Computed values

At the DFT-PBEsol level, BiYCd₂O₆ in R3 shows a volume per atom of 14 Å^3/atom. According to DFT (r2SCAN), W₄Na₂O₁₃ in C2/m has a volume per atom of 14 Å^3/atom. According to DFT (r2SCAN), Pt₃CaB in P4mm has a volume per atom of 16 Å^3/atom. At the PET-MAD-S 1.6 (machine-learned potential) level, Ta₄Si₃Ge in C2/m shows a volume per atom of 16 Å^3/atom. At the vdW-DF3-opt2 level, Na₆OTe₂ in P-3m1 shows a volume per atom of 23 Å^3/atom. According to PET-MAD-S 1.6 (machine-learned potential), InAu₂RhLa₄ in R-3m (external pressure of 4.5 GPa) has a volume per atom of 25 Å^3/atom. At the AM05 level, AuCaO₂ in C2/m shows a volume per atom of 14 Å^3/atom. According to DFT (r2SCAN), Zr2Mn5Sn3 in R3m has a volume per atom of 19 Å^3/atom. According to r2SCAN+rVV10, Bi₂KRb₂ in C2/c has a volume per atom of 44 Å^3/atom. According to DFT (r2SCAN), Mg₃Si₉B₃₆C in R3m has a volume per atom of 10 Å^3/atom. At the DFT (r2SCAN) level, V₈Ti₃CrO₂₈ in R-3 shows a volume per atom of 15 Å^3/atom. According to r2SCAN+U+rVV10, Cu₂LuO₄ in I4₁/a has a volume per atom of 10 Å^3/atom. At the DFT (r2SCAN) level, Pt₄Mg₃Sc in Pmma shows a volume per atom of 16 Å^3/atom. At the DFT (r2SCAN) level, Ru₃CoCa₂B₄ in C2 shows a volume per atom of 14 Å^3/atom. According to DFT (r2SCAN), HgPb₄S₅ in I4 has a volume per atom of 26 Å^3/atom. According to DFT (r2SCAN), Be₂SrRb₂H₈ in R-3m has a volume per atom of 14 Å^3/atom. At the DFT-PBEsol level, CoNi2In3 in P-3m1 shows a volume per atom of 15 Å^3/atom. At the DFT (r2SCAN) level, CdCuAgY₃Al₃ in P-6 shows a volume per atom of 21 Å^3/atom. According to CHGNet 0.3.0 (machine-learned potential), MoTiGe₂Si₂ in Amm2 (+2% uniaxial deformation along [001]) has a volume per atom of 15 Å^3/atom. According to MACE-MPA-0 (machine-learned potential), NiPt₆Fe in P4/mmm has a volume per atom of 15 Å^3/atom. At the MS-B86bl level, Si₃C in Pmn2₁ shows a volume per atom of 15 Å^3/atom. At the PET-MAD-S 1.6+D3(BJ) (machine-learned potential) level, Ba3Se2Po in P-3m1 shows a volume per atom of 39 Å^3/atom. According to r2SCAN+U, V₂MnAgO₇ in C2 has a volume per atom of 13 Å^3/atom. According to DFT (r2SCAN), NiYGe in Pnma has a volume per atom of 18 Å^3/atom.